formula	space group	functional	cell volume [Å³]	number of formula units Z
Cu4As	I4/m	GGA-PBEsol	123.1	2
tetragonal HfAuSi2	P4/nmm	BLYP	145.0	2